Q: What does PBEsol give for the calcium rhodium antimonide CaRhSb2 (P4/nmm)?
A: The unit cell volume is 184.5 Å³ and the number of atoms in the cell is 8.

Task: estimate the PBEsol result for the tungsten molybdenum nitride WMo2N3 (C2/m).
Answer: unit cell volume (Z = 4) 236.0 Å³ and volume per atom 9.833 Å³

Task: estimate the PBEsol result for Zr4C3N (R-3m).
Answer: unit cell volume (hexagonal axes) 301.0 Å³ and number of atoms in the cell 24

Task: estimate the PET-MAD-S 1.6 (machine-learned potential) result for Ir8Te5S7 (P1).
Answer: unit cell volume 378.5 Å³ and number of formula units Z 1

Q: What does PBEsol give for Al2InCNO (R-3m)?
A: The unit cell volume (hexagonal axes) is 417.1 Å³, the number of formula units Z is 6 and the volume per atom is 11.59 Å³.

Task: estimate the LDA result for K4AuBr2Cl (P2/m).
Answer: unit cell volume (Z = 1) 252.0 Å³

Task: estimate the r²SCAN+rVV10 result for the strontium bismuth oxide Sr3Bi2O (Cmcm).
Answer: unit cell volume (Z = 4) 733.9 Å³

Task: estimate the PBEsol result for CoGe2 (cobalt digermanide) (Fm-3m).
Answer: unit cell volume 174.6 Å³, number of formula units Z 4 and volume per atom 14.55 Å³

Task: estimate the PBE0 result for gamma-cuprous iodide.
Answer: unit cell volume 225.8 Å³ and number of atoms in the cell 8

Task: estimate the MS0 result for the copper thallium gallium sulfide Cu2TlGaS4 (I-4).
Answer: unit cell volume 326.3 Å³ and number of atoms in the cell 16

Q: What does LDA give for the Pt-Pd-Cd compound PtPd2Cd (P4/mmm)?
A: The unit cell volume (Z = 1) is 60.43 Å³ and the volume per atom is 15.11 Å³.

Q: What does HSE06 give for Sc4Sb2PS (P4/mmm)?
A: The unit cell volume is 174.9 Å³ and the number of formula units Z is 1.

Task: estimate the r²SCAN+D3 result for α-zirconium monosilicide.
Answer: unit cell volume (8 atoms) 139.2 Å³

Task: estimate the SevenNet-0 (machine-learned potential) result for InAlSc2Si4O14 (C2).
Answer: unit cell volume (44 atoms) 503.0 Å³

Q: What does r²SCAN+rVV10 give for the neptunium palladium telluride NpPd2Te (Fm-3m)?
A: The unit cell volume is 327.0 Å³, the number of atoms in the cell is 16 and the volume per atom is 20.44 Å³.

Q: What does r2SCAN give for MgNbMo2 (P2/m)?
A: The unit cell volume (Z = 1) is 67.10 Å³.

Task: estimate the non-SCC DFTB (tight binding) result for Si2CN4 (Aea2).
Answer: unit cell volume (28 atoms) 331.1 Å³

Task: estimate the r2SCAN result for the cesium gallium hydride CsGaH3 (P-3m1).
Answer: unit cell volume (Z = 2) 217.6 Å³

Q: What does r2SCAN give for the magnesium vanadium nickel antimonide Mg2VNi3Sb3 (Imm2)?
A: The unit cell volume (Z = 2) is 314.6 Å³.

Q: What does MEAM (force field) give for the Mn-Co compound MnCo (Pm-3m)?
A: The unit cell volume is 22.77 Å³ and the number of formula units Z is 1.

Q: What does r2SCAN give for Co4Fe2SiAs (P4/mmm)?
A: The unit cell volume (Z = 1) is 91.76 Å³ and the volume per atom is 11.47 Å³.

Task: estimate the LDA result for AlGa2N2As (P3m1).
Answer: unit cell volume (12 atoms) 168.1 Å³

Q: What does PBE give for the gold indium selenide AuInSe2 (P3m1)?
A: The unit cell volume is 118.5 Å³, the number of atoms in the cell is 4 and the volume per atom is 29.62 Å³.

Task: estimate the r²SCAN+SOC result for Lu2InSe (R-3m).
Answer: unit cell volume (hexagonal axes) 294.4 Å³ and number of formula units Z 3

Task: estimate the PBE result for the bismuth copper telluride BiCuTe2 (P3m1).
Answer: unit cell volume 121.0 Å³ and number of atoms in the cell 4

Task: estimate the PBEsol result for USeAs (P4/nmm).
Answer: unit cell volume (6 atoms) 125.4 Å³

Task: estimate the r²SCAN+rVV10 result for Sn3Br4I2 (P-3m1).
Answer: unit cell volume 325.8 Å³, number of formula units Z 1 and volume per atom 36.20 Å³

Q: What does r2SCAN give for Ti5SnSi2 (I4/mcm)?
A: The unit cell volume (Z = 4) is 531.1 Å³.

Task: estimate the MACE-MPA-0 (machine-learned potential) result for Pb2ZrTiO6 (PZT 50/50) (I4/m).
Answer: unit cell volume (20 atoms) 271.0 Å³

Q: What does PBEsol give for the strontium palladium silver silicide SrPdAgSi2 (I-4m2)?
A: The unit cell volume is 187.1 Å³, the number of formula units Z is 2 and the volume per atom is 18.71 Å³.

Task: estimate the r2SCAN result for the Ba-Sc-Rh-Bi compound Ba3ScRhBi4 (P2_1/m).
Answer: unit cell volume (18 atoms) 643.9 Å³

Task: estimate the mBEEF result for ZnCdSeTe (R3m).
Answer: unit cell volume (hexagonal axes) 348.5 Å³ and number of atoms in the cell 12